Calculated properties

When GeHfO$_{3}$ (R3m) is calculated with GGA-PBEsol, the unit cell volume (hexagonal axes) is 207.2 Å³ and the number of atoms in the cell is 15. We ran r2SCAN+D3(BJ)-ATM on CsAlBiH (P3m1) and found that its unit cell volume (Z = 1) is 119.6 Å³. We ran HSEsol on strontium indium oxide (SrIn$_{2}$O$_{4}$) (Pnma) and found that its unit cell volume is 360.4 Å³ and its number of atoms in the cell is 28. We ran GGA-PBEsol on Ag2InGaSe4 (I-42m) and found that its unit cell volume (16 atoms) is 412.0 Å³. We ran GGA-PBEsol on K2MgTiO4 (Pmm2) and found that its unit cell volume (8 atoms) is 100.4 Å³. When LaSc2InN (P4/mmm) is calculated with BEEF-vdW, the unit cell volume is 107.4 Å³ and the number of formula units Z is 1. When PdPtSn$_{2}$S$_{8}$ (P$\bar{1}$) is calculated with rVV10 (remark: doubtful: it relaxed to a cell whose proportions differ from the given one's by over 8%), the unit cell volume is 257.3 Å³ and the number of formula units Z is 1. We ran r²SCAN on CaMnSiS$_{4}$ (Cmcm) and found that its unit cell volume (Z = 4) is 636.7 Å³. When Hg2Cd3Te5 (R3m) is calculated with PET-MAD-S 1.6 (machine-learned potential), the unit cell volume (hexagonal axes) is 1060 Å³ and the number of formula units Z is 3. When Ga3In3P2Sb4 (Cm) is calculated with r²SCAN, the unit cell volume is 689.5 Å³ and the number of atoms in the cell is 24. We ran PBE+D3(BJ) on Cr4SeTe3 (P4mm) and found that its unit cell volume is 162.6 Å³ and its number of atoms in the cell is 8. We ran PET-OMAD-S (machine-learned potential) on aluminium (Al) (Fm$\bar{3}$m) and found that its unit cell volume is 64.72 Å³ and its number of atoms in the cell is 4. We ran HSE06+D3 on Sn$_{3}$S$_{4}$ (P2$_{1}$/c) and found that its unit cell volume is 321.4 Å³ and its number of atoms in the cell is 14. When ScPd$_{5}$Zn$_{2}$ (I4/mmm) is calculated with r²SCAN, the unit cell volume (16 atoms) is 237.8 Å³. We ran GGA-PBEsol on HfW$_{2}$N (P4/nmm) and found that its unit cell volume (8 atoms) is 109.4 Å³. We ran r²SCAN on Cd$_{2}$P$_{3}$Cl (C2/c) and found that its unit cell volume is 542.9 Å³ and its number of atoms in the cell is 24. When monoclinic CsYP2Se7 (C2, #5) is calculated with r2SCAN+rVV10, the unit cell volume is 667.5 Å³, the number of formula units Z is 2 and the volume per atom is 30.34 Å³. We ran r²SCAN on LaRu$_{2}$Ge$_{2}$ (I4/mmm) and found that its unit cell volume (Z = 2) is 188.2 Å³. We ran rVV10 on Sc2OS2 (P4/nmm) and found that its unit cell volume is 175.9 Å³ and its number of atoms in the cell is 10. We ran PET-OMat-S (machine-learned potential) on In2Ir2O7 (Fd-3m) and found that its unit cell volume (Z = 8) is 1043 Å³. We ran RPBE on CGeSi4 (P3m1) and found that its unit cell volume is 107.8 Å³, its number of formula units Z is 1 and its volume per atom is 17.97 Å³. We ran PET-OMat-S+D3(BJ) (machine-learned potential) on HfCl2 (R3m) and found that its unit cell volume (hexagonal axes) is 185.9 Å³, its number of formula units Z is 3 and its volume per atom is 20.66 Å³. When MnP-type palladium monogermanide is calculated with GGA-PBE, the unit cell volume (Z = 4) is 132.3 Å³. We ran GGA-PBEsol on In$_{5}$AlN$_{6}$ (R3) and found that its unit cell volume (hexagonal axes) is 522.1 Å³ and its number of formula units Z is 3.